Computed values

Crystal; Symmetry; Functional; Result
samarium gold germanide SmAu₂Ge₂; I4/mmm, No. 139; DFT-PBEsol; "volume of the unit cell 200.6 Å³; number of atoms in the cell 10"
Cu₃P₄O₁₄; P1̄, No. 2; DFT (r2SCAN); "volume of the unit cell 241.5 Å³; number of atoms in the cell 21"
Sr2Al2O5; Ima2; r2SCAN+rVV10; "volume of the unit cell 443.5 Å³; number of formula units Z 4; volume per atom 12.32 Å³"
LaLiIn5; P4/mmm; MACE-MPA-0 (machine-learned potential); "volume of the unit cell 179.7 Å³; number of atoms in the cell 7; volume per atom 25.68 Å³"
LaAgTe2; P-421m; r2SCANh; "volume of the unit cell 269.8 Å³; number of atoms in the cell 8"
SnFe3; Pm-3m; DFT (r2SCAN); volume of the unit cell (Z = 1) 56.33 Å³
tin germanide Sn₃Ge₅; R3m, No. 160; DFT (r2SCAN); "volume of the unit cell (hexagonal axes) 657.9 Å³; number of formula units Z 3"
TiRu₂RhAl₂ intermetallic; Cmmm, No. 65; hybrid DFT (HSE06); "volume of the unit cell 161.8 Å³; number of atoms in the cell 12; volume per atom 13.48 Å³"
Ru2Zn6Ge; C2/m; DFT (r2SCAN); "volume of the unit cell 248.9 Å³; number of formula units Z 2"
KPSSe₂; Immm, No. 71; PET-OMAD-S (machine-learned potential); "volume of the unit cell 549.8 Å³; number of atoms in the cell 20"
Mn2SiO5; I41/a; DFT (r2SCAN); "volume of the unit cell 353.0 Å³; number of formula units Z 4"
potassium titanium tantalum oxide K₂TiTaO₆; Fm3̄m, No. 225; SCAN+rVV10; "volume of the unit cell (40 atoms) 492.8 Å³; volume per atom 12.32 Å³"
radium mercury niobium oxide Ra₃HgNb₂O₉; P3̄m1, No. 164; DFT (r2SCAN); volume of the unit cell (Z = 1) 230.4 Å³
Ca₂AuGa₇ intermetallic; P4mm, No. 99; DFT (r2SCAN); "volume of the unit cell 197.3 Å³; number of formula units Z 1; volume per atom 19.73 Å³"
zircon-type holmium orthovanadate; -; DFT (r2SCAN); "volume of the unit cell 314.2 Å³; number of atoms in the cell 24"
Mg₃S₂Te; Cm, No. 8; DFT (r2SCAN); "volume of the unit cell (24 atoms) 621.6 Å³; volume per atom 25.90 Å³"
potassium silver hydride K₃AgH₄; Imm2, No. 44; hybrid DFT (HSE06); "volume of the unit cell 322.8 Å³; number of formula units Z 2"
hafnium iron nickel silicide HfFeNiSi₂; I4̄m2, No. 119; DFT-PBEsol; "volume of the unit cell (10 atoms) 131.5 Å³; volume per atom 13.15 Å³"
Cu₂Co₂PtNi intermetallic; P4/mmm, No. 123; SevenNet-l3i5 (machine-learned potential); volume of the unit cell (Z = 1) 73.13 Å³
lithium silver niobium selenide LiAg₂NbSe₄; P4̄2m, No. 111; DFT-PBEsol; "volume of the unit cell 227.4 Å³; number of formula units Z 1"
SrGa₂Al₄ intermetallic; Cmmm, No. 65; PET-OMAD-S (machine-learned potential); "volume of the unit cell 272.7 Å³; number of atoms in the cell 14"
2H-LiTaS2; P63/mmc; WC; volume of the unit cell (Z = 2) 123.2 Å³
ordered Co₃Al₂.₅Ga₁.₅; Pm, No. 6; DFT-PBEsol; volume of the unit cell (14 atoms) 176.7 Å³
Ca₃SiO; Imma, No. 74; MACE-MPA-0 (machine-learned potential); volume of the unit cell (20 atoms) 431.0 Å³